Computed values

When SnZnAu2 [P21/m] is calculated with r2SCAN, the nearest-neighbour Au–Zn distance is 2.64 Å and the nearest-neighbour Au–Sn distance is 2.77 Å.
We ran r2SCAN+rVV10 shifted to the HSE06 gap on C34H32N2O4 [P-1] and found that its refractive index n (λ → ∞) is 1.92, its high-frequency dielectric constant ε∞ is 3.68, its refractive index at 589 nm is 2.07, its long-wavelength birefringence is 0.595, its birefringence (λ = 589 nm) is 0.765 and its photon energy hν at the 1 per micron onset of direct absorption is 2.54 eV.
When Tb2PrCs3S6 [C2/m] is calculated with r2SCAN+rVV10, the ΔEf is -2.15 eV per atom.
When cubic zinc sulfide (110) on CsS(101), coincidence cell 3 is calculated with r2SCAN+rVV10 with HSE06 band edges, the VBO (ZnS − CsS) is -2.89 eV and the CBO (ZnS − CsS) is -2.19 eV.
We ran HSE06 on Na7Y2P7O24 [P2/c] and found that its calculated direct band gap is 6.76 eV and its calculated band gap in the presence of spin-orbit coupling is 6.76 eV.
We ran r2SCAN+D3(BJ) on CdCaSi [P4/nmm] and found that its calculated E_gap is 0.00 eV.
When CsTaCl6 [C2/c] is calculated with r2SCAN+rVV10 shifted to the HSE06 gap, the refractive index n (λ → ∞) is 1.93, the high-frequency dielectric constant ε∞ is 3.72, the refractive index at 589 nm is 2.00, the long-wavelength birefringence is 0.011, the birefringence (λ = 589 nm) is 0.016 and the Abbe coefficient is 17.
We ran r2SCAN + SOC on holes in PdIn6Ga2O8 [Fm-3m] (remark: The undoped crystal's own electrons and holes change the coefficient by 10 μV/K or more up to 10¹⁸ per cm³ at 900 K, and the second set's often at heavier doping and lower temperature too. Those values hang on the gap, and on giving electrons and holes the same relaxation time. r2SCAN usually makes a gap too narrow. HSE06 gives these bands a gap of 1.86 eV; The holes are so heavy that they may hop rather than move in bands, which the calculation assumes) and found that its thermopower at 300 K for a doping level of 1e+18 cm⁻³ is 864 μV K⁻¹, its thermopower at 300 K for a doping level of 1e+19 cm⁻³ is 666 μV K⁻¹, its thermopower at 300 K for a doping level of 1e+20 cm⁻³ is 467 μV K⁻¹ and its thermopower at 300 K for a doping level of 1e+21 cm⁻³ is 268 μV K⁻¹.